First-principles data

## borcarite (Ca4Mg[B4O6(OH)6](CO3)2), (110) surface, O termination above H, from the bulk band edges
r2SCAN+rVV10 results
surface electron affinity: 0.7 eV

## AgCuPt2Sr5Sb4Cl2 (space group R3m, no. 160)
r2SCAN+rVV10 results
energy of formation: -1.3 eV/atom

## ZrInBa2O6 (space group Fm-3m, no. 225)
r2SCAN results
energy of formation: -2.8 eV/atom

## β-(Al0.25Ga0.75)2O3/β-Al1.25In0.25Ga0.5O3 interface (substrate: β-(Al0.25Ga0.75)2O3(−201))
a dielectric-dependent hybrid + SOC results
electron barrier from the first layer into the second: 0.416 eV
theoretical first layer's gap: 5.554 eV
theoretical second layer's gap: 6.019 eV

## ordered Cd0.5Zn0.5Se (space group I-42d, no. 122)
r2SCAN + SOC results
undoped conductivity over relaxation time (a, 900 K): 0.0017 ×10¹⁸ per Ω m s
undoped conductivity over relaxation time (c, 900 K): 0.0017 ×10¹⁸ per Ω m s

## ZnNi3Sc2 (space group P6_3/mmc, no. 194)
r2SCAN results
volume: 14 Å³/atom

## In5FeSc (space group P4/mmm, no. 123)
r2SCAN results
remark: metallic, and in good metals electrons carry most of the heat
bulk over shear modulus: 2.03
longitudinal sound speed: 3.92 km/s
transverse sound speed: 2.14 km/s
mean sound speed: 2.39 km/s
Debye temperature: 255 K
minimum lattice thermal conductivity: 0.59 W/(m K)

## Y2CBr2 (space group R-3m, no. 166)
r2SCAN+rVV10 results
rms displacement along one axis at 0 K (Y): 0.037 Å
rms displacement along one axis at 0 K (C): 0.061 Å
rms displacement along one axis at 0 K (Br): 0.044 Å